At the r2SCAN level, hexagonal Cr1 Mn1 N2 (P6_3/mmc) shows a field gradient Vzz (Mn) of -3.09 ×10²¹ V/m², a field gradient's asymmetry (Mn) of 0.15, a quadrupole coupling size (Mn) of 24.6 MHz, a highest NQR line (Mn) of 7.35 MHz, a field gradient Vzz (Cr) of 1.27 ×10²¹ V/m² and a field gradient's asymmetry (Cr) of 0.70.
At the r2SCAN level, tetragonal Eu1 La2 S4 (I-42d) shows a field gradient Vzz (La) of 6.92 ×10²¹ V/m², a field gradient's asymmetry (La) of 0.36, a quadrupole coupling size (La) of 34.5 MHz, a highest NQR line (La) of 7.29 MHz, a field gradient Vzz (Eu) of 6.48 ×10²¹ V/m² and a field gradient's asymmetry (Eu) of 0.00.
At the r2SCAN+rVV10 level, tetragonal Ba8 Bi4 F2 O1 (I4/mmm) shows a field gradient Vzz (O) of 5.65 ×10²¹ V/m², a field gradient's asymmetry (O) of 0.00, a quadrupole coupling size (O) of 3.50 MHz, a highest NQR line (O) of 1.05 MHz, a field gradient Vzz (F) of -2.11 ×10²¹ V/m² and a field gradient's asymmetry (F) of 0.00.
At the r2SCAN level, tetragonal In3 Pt4 Sn1 Y2 (P-4m2) shows a field gradient Vzz (Y) of 7.06 ×10²¹ V/m², a field gradient's asymmetry (Y) of 0.13, a field gradient Vzz (Sn) of -6.08 ×10²¹ V/m² and a field gradient's asymmetry (Sn) of 0.00.
At the r2SCAN level, LaNiIn4 (Cmcm) shows a field gradient Vzz (La) of 6.64 ×10²¹ V/m², a field gradient's asymmetry (La) of 0.33, a quadrupole coupling size (La) of 33.1 MHz, a highest NQR line (La) of 7.01 MHz, a field gradient Vzz (Ni) of -1.17 ×10²¹ V/m² and a field gradient's asymmetry (Ni) of 0.23.
According to r2SCAN+rVV10, trigonal Br6 K1 Ta1 Tl1 (P-31c) has a field gradient Vzz (Ta) of 25.8 ×10²¹ V/m², a field gradient's asymmetry (Ta) of 0.10, a quadrupole coupling size (Ta) of 1975 MHz, a highest NQR line (Ta) of 423 MHz, a field gradient Vzz (Br) of 19.0 ×10²¹ V/m² and a field gradient's asymmetry (Br) of 0.62.
According to r2SCAN+rVV10, Sr4SiP4 (P42/nmc) has a field gradient Vzz (P) of 6.89 ×10²¹ V/m² and a field gradient's asymmetry (P) of 0.48.
At the r2SCAN+rVV10 level, orthorhombic Fr2 Li1 P1 S4 (Fddd) shows a field gradient Vzz (Fr) of 25.2 ×10²¹ V/m², a field gradient's asymmetry (Fr) of 0.77, a field gradient Vzz (Li) of -0.017 ×10²¹ V/m², a field gradient's asymmetry (Li) of 0.12, a quadrupole coupling size (Li) of 0.016 MHz and a highest NQR line (Li) of 0.008 MHz.
At the r2SCAN level, Sr2MnO3S (P4/nmm) shows a field gradient Vzz (Mn) of -2.62 ×10²¹ V/m², a field gradient's asymmetry (Mn) of 0.25, a quadrupole coupling size (Mn) of 20.9 MHz, a highest NQR line (Mn) of 6.19 MHz, a field gradient Vzz (S) of 9.00 ×10²¹ V/m² and a field gradient's asymmetry (S) of 0.04.
According to r2SCAN, tetragonal Ag2 Ba1 Eu1 F2 Se2 (P4mm) has a field gradient Vzz (Eu) of 8.15 ×10²¹ V/m², a field gradient's asymmetry (Eu) of 0.00, a quadrupole coupling size (Eu) of 178 MHz, a highest NQR line (Eu) of 53.4 MHz, a field gradient Vzz (F) of -1.49 ×10²¹ V/m² and a field gradient's asymmetry (F) of 0.72.
According to r2SCAN, Ti6VZn5 (Cmmm) has a field gradient Vzz (V) of 1.02 ×10²¹ V/m², a field gradient's asymmetry (V) of 0.82, a quadrupole coupling size (V) of 1.29 MHz and a highest NQR line (V) of 0.256 MHz.
According to r2SCAN, tetragonal Cr3 N1 Pd1 (P-4m2) has a field gradient Vzz (N) of 1.52 ×10²¹ V/m², a field gradient's asymmetry (N) of 0.00, a quadrupole coupling size (N) of 0.753 MHz and a highest NQR line (N) of 0.565 MHz.
At the r2SCAN level, cubic Cu3 F12 K1 Li4 (Im-3) shows a field gradient Vzz (K) of 0.00 ×10²¹ V/m², a field gradient Vzz (Li) of 0.05 ×10²¹ V/m², a field gradient's asymmetry (Li) of 0.00, a quadrupole coupling size (Li) of 0.053 MHz, a highest NQR line (Li) of 0.026 MHz and a field gradient Vzz (Cu) of -17.3 ×10²¹ V/m².
At the r2SCAN level, tetragonal Ca2 Pt1 Rh3 Sn4 (P-4m2) shows a field gradient Vzz (Ca) of 1.14 ×10²¹ V/m², a field gradient's asymmetry (Ca) of 0.09, a quadrupole coupling size (Ca) of 1.13 MHz and a highest NQR line (Ca) of 0.241 MHz.
According to r2SCAN, orthorhombic Mn3 Pt4 Zn1 (Pmmm) has a field gradient Vzz (Zn) of -1.27 ×10²¹ V/m², a field gradient's asymmetry (Zn) of 0.20, a quadrupole coupling size (Zn) of 3.75 MHz and a highest NQR line (Zn) of 1.11 MHz.
At the r2SCAN+U level, monoclinic Nb1 O5 W1 (C2/c) shows a field gradient Vzz (Nb) of 16.6 ×10²¹ V/m², a field gradient's asymmetry (Nb) of 0.49, a quadrupole coupling size (Nb) of 129 MHz, a highest NQR line (Nb) of 21.0 MHz, a field gradient Vzz (W) of 24.7 ×10²¹ V/m² and a field gradient's asymmetry (W) of 0.51.
At the r2SCAN level, YAg2 (I4/mmm) shows a field gradient Vzz (Y) of 0.86 ×10²¹ V/m², a field gradient's asymmetry (Y) of 0.00, a field gradient Vzz (Ag) of -2.44 ×10²¹ V/m² and a field gradient's asymmetry (Ag) of 0.00.
At the r2SCAN level, orthorhombic Ca3 In1 Mg2 Pt3 (Amm2) shows a field gradient Vzz (Mg) of -0.69 ×10²¹ V/m², a field gradient's asymmetry (Mg) of 0.78, a quadrupole coupling size (Mg) of 3.33 MHz, a highest NQR line (Mg) of 0.913 MHz, a field gradient Vzz (In) of -4.39 ×10²¹ V/m² and a field gradient's asymmetry (In) of 0.83.
At the r2SCAN level, orthorhombic O5 Rb1 Ru1 Sr2 (Immm) shows a field gradient Vzz (Rb) of 9.34 ×10²¹ V/m², a field gradient's asymmetry (Rb) of 0.19, a quadrupole coupling size (Rb) of 30.1 MHz, a highest NQR line (Rb) of 15.2 MHz, a field gradient Vzz (Sr) of 3.88 ×10²¹ V/m² and a field gradient's asymmetry (Sr) of 0.46.
At the r2SCAN level, monoclinic Ag2 La6 N1 (P2_1/c) shows a field gradient Vzz (Ag) of 8.16 ×10²¹ V/m², a field gradient's asymmetry (Ag) of 0.25, a field gradient Vzz (N) of 0.72 ×10²¹ V/m², a field gradient's asymmetry (N) of 0.91, a quadrupole coupling size (N) of 0.356 MHz and a highest NQR line (N) of 0.348 MHz.
At the r2SCAN+rVV10 level, tetragonal C37H28O4 (I-4) shows a field gradient Vzz (O) of 17.2 ×10²¹ V/m², a field gradient's asymmetry (O) of 0.66, a quadrupole coupling size (O) of 10.7 MHz and a highest NQR line (O) of 2.98 MHz.
According to r2SCAN, Y2Cu15Al2 (R-3m) has a field gradient Vzz (Y) of -0.20 ×10²¹ V/m², a field gradient's asymmetry (Y) of 0.00, a field gradient Vzz (Al) of -0.79 ×10²¹ V/m², a field gradient's asymmetry (Al) of 0.00, a quadrupole coupling size (Al) of 2.82 MHz and a highest NQR line (Al) of 0.845 MHz.
According to r2SCAN, cotunnite-type MgH2 has a field gradient Vzz (Mg) of 0.31 ×10²¹ V/m², a field gradient's asymmetry (Mg) of 0.67, a quadrupole coupling size (Mg) of 1.48 MHz and a highest NQR line (Mg) of 0.412 MHz.
At the r2SCAN level, Sr5Ge5Si2 (C2/m) shows a field gradient Vzz (Si) of -2.12 ×10²¹ V/m² and a field gradient's asymmetry (Si) of 0.19.
According to r2SCAN+rVV10, monoclinic Br1 Nb1 Te4 (C2/c) has a field gradient Vzz (Nb) of 4.60 ×10²¹ V/m², a field gradient's asymmetry (Nb) of 0.11, a quadrupole coupling size (Nb) of 35.6 MHz, a highest NQR line (Nb) of 5.93 MHz, a field gradient Vzz (Br) of -21.5 ×10²¹ V/m² and a field gradient's asymmetry (Br) of 0.09.
According to r2SCAN+rVV10, orthorhombic Au1 Rb1 Te3 Y1 (Cmcm) has a field gradient Vzz (Rb) of 1.24 ×10²¹ V/m², a field gradient's asymmetry (Rb) of 0.60, a quadrupole coupling size (Rb) of 4.00 MHz, a highest NQR line (Rb) of 2.11 MHz, a field gradient Vzz (Y) of -3.51 ×10²¹ V/m² and a field gradient's asymmetry (Y) of 0.81.
At the r2SCAN level, tetragonal Ag4 Ba1 La3 (P4/mmm) shows a field gradient Vzz (Ag) of 3.26 ×10²¹ V/m² and a field gradient's asymmetry (Ag) of 0.43.
According to r2SCAN, tetragonal Ag2 F8 In1 Na1 (I422) has a field gradient Vzz (In) of 2.28 ×10²¹ V/m², a field gradient's asymmetry (In) of 0.00, a quadrupole coupling size (In) of 42.6 MHz, a highest NQR line (In) of 7.09 MHz, a field gradient Vzz (F) of 9.83 ×10²¹ V/m² and a field gradient's asymmetry (F) of 0.52.
At the r2SCAN level, rhombohedral Ba1 Cl1 F6 P1 (R3m) shows a field gradient Vzz (Cl) of -4.99 ×10²¹ V/m², a field gradient's asymmetry (Cl) of 0.00, a quadrupole coupling size (Cl) of 9.86 MHz and a highest NQR line (Cl) of 4.93 MHz.
At the r2SCAN level, orthorhombic Bi1 La6 Mg5 (Cmmm) shows a field gradient Vzz (Bi) of -11.2 ×10²¹ V/m², a field gradient's asymmetry (Bi) of 0.46, a quadrupole coupling size (Bi) of 114 MHz and a highest NQR line (Bi) of 18.7 MHz.
According to r2SCAN, monoclinic Li3 Pa1 S4 (P2/c) has a field gradient Vzz (Pa) of 6.16 ×10²¹ V/m² and a field gradient's asymmetry (Pa) of 0.81.
According to r2SCAN, YMg9Ag3 (C2/m) has a field gradient Vzz (Y) of -1.08 ×10²¹ V/m² and a field gradient's asymmetry (Y) of 0.03.